Simulation summary

## C14 Laves phase Fe<sub>2</sub>Ti
PBEsol results
magnetic moment per formula unit: 0.90 μB